Calculated properties

r2SCAN predicts that CaYSe2 (space group R-3m) has a cell volume (hexagonal axes) of 296.8 Å³ and a number of atoms in the cell of 12.
BEEF-vdW predicts that BaLa2Ni (space group R3m) has a cell volume V (hexagonal axes, Z = 3) of 459.1 Å³.
PBE0 gives GdIn3Ga8F36 (space group P-3m1) a cell volume (48 atoms) of 722.9 Å³.
r2SCAN predicts that TiPd3 (space group I4/mmm) has a volume of the unit cell of 118.7 Å³ and a number of formula units Z of 2.
Stillinger-Weber (force field) predicts that HgCd3S3Se (space group P3m1) has a unit cell volume of 205.0 Å³ and a number of formula units Z of 1.
PBEsol predicts that NaMgTiTaO6 (space group P21) has a unit-cell volume (Z = 2) of 212.8 Å³ and a volume per atom of 10.64 Å³.
r2SCAN predicts that NiPdSi2 (space group Pmn2_1) has a unit cell volume of 107.3 Å³, a number of formula units Z of 2 and a volume per atom of 13.41 Å³.
BEEF-vdW gives YCuZn (space group Cmcm) a unit cell volume (12 atoms) of 231.0 Å³.
r2SCAN gives CaCuGe (space group P-6m2) a unit cell volume of 58.77 Å³, a number of atoms in the cell of 3 and a volume per atom of 19.59 Å³.
PBEsol gives CsCl-type YAg a unit cell volume (2 atoms) of 45.92 Å³.
r2SCAN gives Hf2Si3N5 (space group I4/mmm) a unit cell volume of 204.5 Å³ and a number of atoms in the cell of 20.
r2SCAN gives Sr6Ni2MnMo3O18 (space group P-1) a conventional cell volume of 367.8 Å³ and a number of formula units Z of 1.